Simulation summary

According to DFT-HSE06, rhombohedral ordered Cs$_{0.5}$Na$_{0.5}$HgBr$_{3}$ [R-3] has a theoretical minimum direct band gap of 3.28 eV, a theoretical band gap including spin-orbit coupling of 3.13 eV and a theoretical min. direct gap (incl. SOC) of 3.15 eV. According to DFT-HSE06, trigonal K$_{2}$ZrAs$_{2}$O$_{8}$ [P-3] has a theoretical minimum direct band gap of 6.24 eV and a theoretical band gap including spin-orbit coupling of 6.20 eV. At the DFT-HSE06 level, Ca2AlSnSi2O9F [P1] shows a theoretical minimum direct band gap of 5.75 eV. According to r²SCAN+rVV10, rhombohedral In$_{2}$TbKCl$_{6}$ [R3] (remark: 4f levels left out) has a theoretical minimum direct band gap of 3.74 eV. According to DFT-HSE06, trigonal PbNaRbCl$_{6}$ [P312] has a theoretical minimum direct band gap of 3.07 eV, a theoretical band gap including spin-orbit coupling of 3.01 eV and a theoretical min. direct gap (incl. SOC) of 3.06 eV. At the DFT-HSE06 level, rhombohedral Sn$_{3}$PS$_{4}$F$_{3}$ [R3] shows a theoretical minimum direct band gap of 3.42 eV, a theoretical band gap including spin-orbit coupling of 3.14 eV and a theoretical min. direct gap (incl. SOC) of 3.37 eV. At the DFT-HSE06 level, KLi3Pa2S6 [C2/m] shows a theoretical minimum direct band gap of 2.05 eV. According to r²SCAN0, anti-ReO3 copper nitride (at the r2SCAN geometry) has a theoretical minimum direct band gap of 2.43 eV. Experimentally, Cu3N (Pm-3m) has a smallest direct gap of 2.22 eV (film, deposited at N2 flow ratio 0.7, 5.0 Pa, Tauc plot). According to DFT-HSE06, monoclinic Ca$_{3}$SeO$_{10}$Te$_{2}$ [P2$_{1}$] has a theoretical minimum direct band gap of 5.33 eV, a theoretical band gap including spin-orbit coupling of 5.21 eV and a theoretical min. direct gap (incl. SOC) of 5.32 eV. At the DFT-HSE06 level, BaSrO2 [R-3m] shows a theoretical minimum direct band gap of 4.00 eV and a theoretical band gap including spin-orbit coupling of 3.95 eV. According to DFT-HSE06, orthorhombic Hf$_{2}$Sr$_{3}$O$_{7}$ [Ccce] has a theoretical minimum direct band gap of 5.79 eV. According to GW (G0W0@r²SCAN), rhombohedral TbTlS$_{2}$ [R-3m] (remark: 4f levels left out) has a theoretical minimum direct band gap of 3.71 eV, a Z(VBM) of 0.78, a QP weight at the CBM of 0.81, a theoretical band gap including spin-orbit coupling of 2.51 eV and a theoretical min. direct gap (incl. SOC) of 3.66 eV.